{"compound": "Sr3Au4Bi2", "space_group": "C2/m, #12", "method": "r²SCAN+rVV10", "states at Fermi level with spin-orbit coupling [per eV per atom]": 0.30}
{"compound": "Sc2Pd4Al3", "space_group": "Cmce, #64", "method": "r2SCAN meta-GGA", "unscreened plasma energy of free electrons [eV]": 3.30, "least unscreened plasma energy over polarisations [eV]": 3.10, "lowest plasmon [eV]": 12.49, "plasmonic quality −ε1/ε2 at 633 nm": 0.29, "sunlight absorbed by an opaque piece [%]": 40, "daylight through a 10 nm film [%]": 33}